Simulation summary

| Compound | Functional | Binding energy [meV/Å²] | Spacing [Å] | Interface dipole [eV] |
|---|---|---|---|---|
| vertical PtS₂/BiI₃ heterostructure of monolayers | r2SCAN+rVV10 | 11.4 | 3.54 | 0.116 |
| ZrSeS on Bi2Te3 | r2SCAN+rVV10 | 13.48 | 3.449 | 0.13 |